r2SCAN gives Mg3Au2Zn (P4/mmm) a width of the energy range where the principal components of Re ε differ in sign of 0.00 eV and an average interband contribution to Im(ε) in the 800–2500 nm range of 55. r2SCAN gives orthorhombic intermetallic LaIrGa4 (No. 63) a width of the energy range where the principal components of Re ε differ in sign of 0.00 eV and an average interband contribution to Im(ε) in the 800–2500 nm range of 44. r²SCAN+rVV10 gives monoclinic CrCl2F4 (No. 12) a width of the energy range where the principal components of Re ε differ in sign of 1.80 eV and an average interband contribution to Im(ε) in the 800–2500 nm range of 0.43. r2SCAN gives Mn2Ni9Ge (P4/mmm) a width of the energy range where the principal components of Re ε differ in sign of 0.00 eV and an average interband contribution to Im(ε) in the 800–2500 nm range of 36. r2SCAN gives BaAu2Sn4 (P42/mnm) a width of the energy range where the principal components of Re ε differ in sign of 0.00 eV and an average interband contribution to Im(ε) in the 800–2500 nm range of 51. r2SCAN predicts that hexagonal intermetallic YMg5 (No. 189) has a width of the energy range where the principal components of Re ε differ in sign of 0.00 eV and an average interband contribution to Im(ε) in the 800–2500 nm range of 52. r2SCAN predicts that CaZn4Al2 (I4/mmm) has a width of the energy range where the principal components of Re ε differ in sign of 0.00 eV and an average interband contribution to Im(ε) in the 800–2500 nm range of 55. r2SCAN gives Ru2AlB2 (I4/mmm) a width of the energy range where the principal components of Re ε differ in sign of 1.24 eV and an average interband contribution to Im(ε) in the 800–2500 nm range of 8.9.